DFT results

Task: estimate the r²SCAN result for LaAg9Zn3 in C2/m.
Answer: elastic stiffness constant C46 -0.3 GPa

Q: What does r²SCAN give for Gd3Ni in Pnma?
A: The elastic stiffness constant C11 is 82.9 GPa, the elastic stiffness constant C12 is 24.8 GPa, the elastic stiffness constant C13 is 31.0 GPa, the elastic stiffness constant C22 is 72.2 GPa, the elastic stiffness constant C23 is 32.7 GPa and the elastic stiffness constant C33 is 77.0 GPa.